{"formula": "ordered CsIn0.5Al0.5Se2", "sg": "No. 5", "xc": "r2SCAN+rVV10", "hull distance [meV/atom]": 36, "cohesive energy of the solid [eV/atom]": 3.58, "density [g/cm^3]": 4.30}
{"formula": "cubic YP(100) on a TiO2(100) (P4_2/mnm) substrate", "xc": "r2SCAN+rVV10", "shortest distance across the interface [angstrom]": 2.33, "interfacial dipole energy [eV]": -1.43}
{"formula": "Rh2CuTi3", "sg": "No. 123", "xc": "r2SCAN meta-GGA", "density [g/cm^3]": 7.848, "avg. NN distance r_NN [angstrom]": 2.657, "cell length a [angstrom]": 3.063, "cell length c [angstrom]": 9.311, "⟨d⟩ from the Cu site to its 12 NNs [angstrom]": 2.785}
{"formula": "HgNbZrC", "sg": "No. 164", "xc": "r2SCAN meta-GGA", "interband ε_2 at 3 eV": 13, "interband ε_2 at 5 eV": 8.7}